Calculated properties

With r2SCAN meta-GGA, we obtain for Na3In3RhO8 (R-3m) a Curie temperature of 7.5 K, a mean field temperature of 9.5 K, a Curie Weiss temperature of 9.5 K, a magnon bandwidth of 6.7 meV, a spin wave stiffness of 34 meV Å² and an exchange stiffness of 0.07 pJ/m. With r2SCAN with HSE06 band edges, we obtain for a missing nitrogen atom in Hf2ON2 (P1) (Wyck. 1a, frac. coords. 0.98 0.2 0.92, most defect-favoring growth limit) (remark: further charges may be stable) a formation energy with Fermi level at valence band top (charge +3) of -3.19 eV and a formation energy with Fermi level at valence band top (charge +2) of -1.94 eV.